Calculated properties

cubic SrSnO<sub>3</sub> by r2SCAN+rVV10 → volume of the unit cell (Z = 1) 66.35 Å³, volume per atom 13.27 Å³
NaScSTe (Cc) by PET-MAD-S 1.6+D3(BJ) (machine-learned potential) → volume of the unit cell 396.0 Å³, number of formula units Z 4, volume per atom 24.75 Å³
Zn4TeSeS2 (P-42m, no. 111) by MACE-MPA-0 (machine-learned potential) → volume of the unit cell 187.5 Å³, number of atoms in the cell 8, volume per atom 23.44 Å³
InS (P41212) by HSE06 → volume of the unit cell 539.3 Å³, number of atoms in the cell 16, volume per atom 33.70 Å³
ZnZrH6 (R-3m) by PBEsol → volume of the unit cell (hexagonal axes, Z = 3) 158.9 Å³, volume per atom 6.620 Å³
orthorhombic sodium manganese iron fluoride Na<sub>2</sub>MnFeF<sub>7</sub> (Imma) by PBE+U → volume of the unit cell 615.6 Å³, number of atoms in the cell 44
rhombohedral intermetallic YPdAu<sub>4</sub> (R3m) by optB86b-vdW → volume of the unit cell (hexagonal axes) 339.7 Å³, number of formula units Z 3
tetragonal sodium actinium oxide NaAcO<sub>2</sub> (I4<sub>1</sub>/amd) by r2SCAN → volume of the unit cell 292.3 Å³, number of atoms in the cell 16